DFT results

formula & space group & functional & remark & result \\
\hline
orthorhombic Re$_{2}$FeCoB$_{2}$ & Pmc2$_{1}$, no. 26 & r2SCAN & - & unit cell volume (12 atoms) 120.1 Å³ \\
Ru2InSn & Fm-3m & r2SCAN & - & unit cell volume 261.3 Å³; number of atoms in the cell 16 \\
ZrTiC & Imma & r2SCAN & - & cell volume (24 atoms) 369.6 Å³ \\
cubic Mn$_{3}$Ga & Fm-3m, no. 225 & BEEF-vdW & not the ground state; doubtful & unit cell volume 191.5 Å³; number of atoms in the cell 16 \\
tetragonal WC & P4/nmm, no. 129 & rVV10 & - & unit-cell volume (Z = 2) 43.28 Å³; volume per atom 10.82 Å³ \\
trigonal SrMg$_{5}$Bi$_{4}$ & P-3m1, no. 164 & r2SCAN & - & conventional cell volume (10 atoms) 298.9 Å³ \\
laitakarite (Bi$_{4}$Se$_{3}$) & - & MACE-MPA-0+D3(BJ) (machine-learned potential) & - & unit cell volume (hexagonal axes) 632.5 Å³; number of formula units Z 3; volume per atom 30.12 Å³ \\
tetragonal BaZn$_{2}$Bi$_{2}$ & I4/mmm, no. 139 & MACE-MPA-0 (machine-learned potential) & - & cell volume (10 atoms) 290.9 Å³; volume per atom 29.09 Å³ \\
NiCuSn2 & P-3m1 & MACE-MPA-0 (machine-learned potential) & - & volume of the unit cell (Z = 1) 73.50 Å³ \\
orthorhombic FeCoNi$_{6}$ & Cmcm, no. 63 & MEAM (force field) & - & unit cell volume 355.9 Å³; number of atoms in the cell 32 \\
NaAg(BF4)2 & R-3 & r2SCAN & - & unit cell volume (hexagonal axes, 36 atoms) 410.8 Å³ \\
triclinic Hg$_{3}$STe$_{2}$ & P1, no. 1 & r2SCAN & - & cell volume 370.8 Å³; number of atoms in the cell 12 \\